Calculated properties

With DFT-r2SCAN, we obtain for Sc2MnPd (space group P4/mmm, No. 123) a Sc–Pd nearest-neighbor distance of 2.87 Å and a Sc–Mn nearest-neighbor distance of 2.90 Å.
With DFT-r2SCAN, we obtain for Sr3Pd3In8 (space group Immm, No. 71) a Pd–In nearest-neighbor distance of 2.74 Å, a Sr–Pd nearest-neighbor distance of 3.24 Å and a Sr–In nearest-neighbor distance of 3.40 Å.
Calculations on Tl3CdFe2F9 (space group C2) with r2SCAN+U yield a Fe–F nearest-neighbor distance of 2.01 Å, a Cd–F nearest-neighbor distance of 2.21 Å and a Tl–F nearest-neighbor distance of 2.93 Å.
Calculations on C7H7ClCuNO (space group P2_1/c, No. 14) with r2SCAN+rVV10 yield a H–C nearest-neighbor distance of 1.08 Å, a C–O nearest-neighbor distance of 1.22 Å, a N–C nearest-neighbor distance of 1.34 Å, a nearest-neighbour C–C distance of 1.38 Å, a N–Cu nearest-neighbor distance of 1.96 Å and a Cu–Cl nearest-neighbor distance of 2.30 Å.
Calculations on K2(OH)Cl (space group P2_1/m, No. 11) with DFT-r2SCAN yield an O–H nearest-neighbor distance of 0.96 Å, a K–O nearest-neighbor distance of 2.55 Å and a H–Cl nearest-neighbor distance of 2.91 Å.
Calculations on Ti2RhIr (space group Cmmm) with DFT-r2SCAN yield a Ti–Ir nearest-neighbor distance of 2.69 Å and a Ti–Rh nearest-neighbor distance of 2.69 Å.
With DFT-r2SCAN, we obtain for La2ScAg2 (space group P4/mbm, No. 127) a nearest-neighbour Ag–Ag distance of 2.91 Å, a La–Ag nearest-neighbor distance of 3.08 Å and a Sc–Ag nearest-neighbor distance of 3.31 Å.
With DFT-r2SCAN, we obtain for Na2Er2B2TeO10 (space group P2_1/c, No. 14) a B–O nearest-neighbor distance of 1.35 Å, a Te–O nearest-neighbor distance of 1.90 Å, an Er–O nearest-neighbor distance of 2.17 Å and a Na–O nearest-neighbor distance of 2.32 Å.
With DFT-r2SCAN, we obtain for Na2Pd3Si (space group R-3m, No. 166) a Pd–Si nearest-neighbor distance of 2.48 Å and a nearest-neighbour Na–Na distance of 2.76 Å.
With DFT-r2SCAN, we obtain for ZrPt5As (space group P4/mmm, No. 123) a Pt–As nearest-neighbor distance of 2.56 Å, a nearest-neighbour Pt–Pt distance of 2.84 Å and a Zr–Pt nearest-neighbor distance of 2.84 Å.
With DFT-r2SCAN, we obtain for K3TeO4F (space group P-43m, No. 215) a Te–O nearest-neighbor distance of 1.82 Å, a K–O nearest-neighbor distance of 2.73 Å and a K–F nearest-neighbor distance of 2.83 Å.
With DFT-r2SCAN, we obtain for CuBSe2 (space group Pna2_1, No. 33) a B–Se nearest-neighbor distance of 2.06 Å and a Cu–Se nearest-neighbor distance of 2.36 Å.
With DFT-r2SCAN, we obtain for CuAl (space group P6/mmm, No. 191) a Cu–Al nearest-neighbor distance of 2.49 Å and a nearest-neighbour Cu–Cu distance of 2.49 Å.
Calculations on Cr3Si-type Nb3Os with DFT-r2SCAN yield a nearest-neighbour Nb–Nb distance of 2.57 Å and a Nb–Os nearest-neighbor distance of 2.88 Å.
With r2SCAN+rVV10, we obtain for Pu2SnCl8 (space group C2/m, No. 12) a Pu–Cl nearest-neighbor distance of 2.74 Å and a Sn–Cl nearest-neighbor distance of 2.80 Å.
With DFT-r2SCAN, we obtain for Zr2GaAl3 (space group R-3m) a Ga–Al nearest-neighbor distance of 2.63 Å and a Zr–Al nearest-neighbor distance of 3.09 Å.
Calculations on Ti5Sn3S (space group P6_3/mcm, No. 193) with DFT-r2SCAN yield a Ti–S nearest-neighbor distance of 2.45 Å, a Ti–Sn nearest-neighbor distance of 2.83 Å and a nearest-neighbour Ti–Ti distance of 2.83 Å.
With r2SCAN+rVV10, we obtain for C7H17Cl2F3N2O4Pt (space group P-1, No. 2) a Pt–O nearest-neighbor distance of 1.99 Å and a Pt–Cl nearest-neighbor distance of 2.33 Å.
Calculations on Na4CuPoO6 (space group C2/c) with DFT-r2SCAN yield a Cu–O nearest-neighbor distance of 1.98 Å, a Po–O nearest-neighbor distance of 2.01 Å and a Na–O nearest-neighbor distance of 2.23 Å.
Calculations on Li2BaCl4 (space group I-42d, No. 122) with r2SCAN+rVV10 yield a Li–Cl nearest-neighbor distance of 2.36 Å and a Ba–Cl nearest-neighbor distance of 3.05 Å.
Calculations on Zn3Ti2O7 (space group Cmc2_1, No. 36) with DFT-r2SCAN yield a Ti–O nearest-neighbor distance of 1.88 Å and a Zn–O nearest-neighbor distance of 1.97 Å.
With DFT-r2SCAN, we obtain for Na2AgPtO4 (space group P2/m, No. 10) a Pt–O nearest-neighbor distance of 2.02 Å, an Ag–O nearest-neighbor distance of 2.17 Å and a Na–O nearest-neighbor distance of 2.33 Å.
Calculations on CaLa3Ni8 (space group R3m, No. 160) with DFT-r2SCAN yield a nearest-neighbour Ni–Ni distance of 2.54 Å, a La–Ni nearest-neighbor distance of 2.94 Å and a Ca–Ni nearest-neighbor distance of 2.98 Å.
Calculations on Ag4Zn5Ga2 (space group P2/m, No. 10) with DFT-r2SCAN yield a nearest-neighbour Zn–Zn distance of 2.50 Å, a Zn–Ga nearest-neighbor distance of 2.56 Å and an Ag–Zn nearest-neighbor distance of 2.75 Å.